{"formula": "PbF4", "sg": "I4/mmm", "xc": "DFT-r2SCAN", "magnetic moment per atom [μB/atom]": 0.00}
{"formula": "SnHgS2", "sg": "R-3m", "xc": "DFT (LDA)", "remark": "without LO-TO splitting", "ω_max(Γ) [1/cm]": 215}
{"formula": "Ca2BiTaO6", "sg": "I4/m", "xc": "DFT-r2SCAN", "calculated energy gap [eV]": 2.87}
{"formula": "rhombohedral Bi2ZnZrO6", "sg": "R3, #146", "xc": "DFT-r2SCAN", "calculated direct band gap [eV]": 3.69}
{"formula": "orthorhombic CoAsO4", "sg": "Pmn2_1, #31", "xc": "r2SCAN+U", "maximum magnetic moment on an individual atom [Bohr magnetons]": 2.98, "saturation magnetisation μ_0M_s [T]": 0.00, "energy of the lowest non-ferromagnetic order relative to the ferromagnetic state [meV per magnetic atom]": -59}
{"formula": "orthorhombic NaCdO(OH)", "sg": "Cmcm, #63", "xc": "r2SCAN+rVV10", "heat of formation [eV per atom]": -1.35}
{"formula": "orthorhombic K2NbOBr5", "sg": "Imm2, #44", "xc": "optB86b-vdW", "magnetic moment per atom [μB/atom]": 0.00}
{"formula": "cassiterite (tin(IV) oxide)", "case": "P = 6 GPa", "xc": "DFT (LDA)", "harmonic mean of the directional hole effective masses [m_e]": 1.342}